When a missing calcium atom in Ca3SnTe4 (P4/mmm) (1a (0, 0, 0)) is calculated with HSE, the (0/-) thermodynamic transition level above the valence band edge is 0.00 eV, the (0/-) thermodynamic transition level below the conduction band edge is 0.97 eV, the (-/2-) thermodynamic transition level above the valence band edge is 0.00 eV and the (-/2-) thermodynamic transition level below the conduction band edge is 0.97 eV.
We ran HSE on indium on the antimony site in InSbS3 (Pnma) and found that its (2+/0) thermodynamic transition level above the valence band edge is 0.54 eV, its (2+/0) thermodynamic transition level below the conduction band edge is 1.61 eV, its (0/-) thermodynamic transition level above the valence band edge is 1.83 eV, its (0/-) thermodynamic transition level below the conduction band edge is 0.31 eV, its (-/2-) thermodynamic transition level above the valence band edge is 1.85 eV and its (-/2-) thermodynamic transition level below the conduction band edge is 0.30 eV.